Calculated properties

[r2SCAN+D4] Si2S in P63/mmc, No. 194: mass per unit volume = 2.24 g/cm³, formation energy with respect to competing phases = 420 meV per atom, density of states at the Fermi level = 0.08 per eV per atom
[DFT (r2SCAN)] Mg2RhSi2 in P4/mbm, No. 127: electric field gradient V_zz at Mg = -0.39 ×10²¹ V/m², quadrupole asymmetry parameter for magnesium = 0.28, absolute value of eQV_zz/h at the magnesium nucleus = 1.90 MHz, highest pure quadrupole resonance frequency of magnesium = 0.562 MHz, electric field gradient V_zz at Rh = 11.1 ×10²¹ V/m², quadrupole asymmetry parameter for rhodium = 0.00
[r2SCAN+U shifted to the HSE06 gap] In2USnBr8 in P-1, No. 2: computed excess of the optical onset over the energy gap = 0.10 eV, photon energy at which the direct absorption coefficient reaches 10 μm⁻¹ = 3.82 eV, α at 589 nm (direct transitions only) = 1.1 per μm, ideal solar cell efficiency for a 0.5 μm thick absorber with direct absorption only = 17.7 %
[r2SCAN+rVV10] LiSb2F7 in Pnma, No. 62: energy above the convex hull = 0.0 meV per atom, cohesive energy E_c = 4.00 eV/atom, mass per unit volume = 4.50 g/cm³, heat of formation with spin-orbit effects included = -2.650 eV/atom
[DFT (PBEsol)] NaLi2MoF6 in R-3, No. 148: E_f = -2.62 eV/atom
[DFT (r2SCAN)] Zr2Ti4In3N3 in C2/c, No. 15: zirconium 4d density of states at the Fermi energy per eV per zirconium atom = 0.53, titanium 3d density of states at the Fermi energy per eV per titanium atom = 0.92, indium 5s density of states at the Fermi energy per eV per indium atom = 0.015, indium 5p density of states at the Fermi energy per eV per indium atom = 0.14, nitrogen 2p density of states at the Fermi energy per eV per nitrogen atom = 0.043
[DFT-LDA] HfPtS4 in C2/m, No. 12, 2D form, number of layers: 2: energy of cleavage = 0.27 J/m^2
[DFT (r2SCAN)] Tl2AsBi in I-42d, -2.4% biaxial strain in the (110) plane: volume = 34.7 A^3/atom